Calculations on K<sub>2</sub>HfTeO<sub>6</sub> in Fm-3m, no. 225 with r²SCAN yield a cell volume V of 511.2 Å³ and a number of formula units Z of 4.
Calculations on BaAgCuTe<sub>2</sub> in Pnma, no. 62 with r²SCAN+rVV10 yield a unit cell volume of 548.2 Å³, a number of atoms in the cell of 20 and a volume per atom of 27.41 Å³.
Calculations on CaMnSnO<sub>4</sub> in Pnma, no. 62 with r²SCAN+U yield a unit cell volume of 353.1 Å³ and a number of formula units Z of 4.
With r²SCAN, we obtain for Si<sub>3</sub>P<sub>4</sub> in P31c, no. 159 a unit cell volume (28 atoms) of 573.3 Å³ and a volume per atom of 20.48 Å³.
With r²SCAN+rVV10, we obtain for Cu<sub>2</sub>Hg<sub>2</sub>O<sub>5</sub> in Pna2<sub>1</sub>, no. 33 a volume of the conventional unit cell (36 atoms) of 444.6 Å³ and a volume per atom of 12.35 Å³.
Calculations on CuPt-ordered InSb<sub>0.5</sub>As<sub>0.5</sub> with vdW-DF3-opt1 yield a unit cell volume (hexagonal axes, 12 atoms) of 380.2 Å³ and a volume per atom of 31.68 Å³.
With r²SCAN, we obtain for Ba<sub>3</sub>Au<sub>4</sub>In<sub>7</sub> in C2/m, no. 12 a volume of the unit cell (Z = 2) of 748.7 Å³.
Calculations on Co<sub>6</sub>HfZr<sub>2</sub>Si<sub>6</sub> in Fmmm, no. 69 with SevenNet-0 (machine-learned potential) yield a conventional cell volume of 811.2 Å³ and a number of atoms in the cell of 60.
With PBE+D3(BJ), we obtain for half-Heusler MgAuSn in F-43m a unit cell volume of 269.6 Å³, a number of formula units Z of 4 and a volume per atom of 22.47 Å³.
Calculations on LuRu2Si2 in I4/mmm with PET-OMAD-S (machine-learned potential) yield a cell volume V of 158.5 Å³, a number of atoms in the cell of 10 and a volume per atom of 15.85 Å³.
Calculations on Cu<sub>4</sub>Ge<sub>2</sub>S<sub>2</sub>TeSe<sub>3</sub> in P1, no. 1 with PBEsol yield a unit-cell volume of 251.6 Å³ and a number of formula units Z of 1.
Calculations on Sn<sub>3</sub>CuO<sub>4</sub> in Amm2, no. 38 with LDA yield a cell volume of 262.8 Å³, a number of formula units Z of 2 and a volume per atom of 16.43 Å³.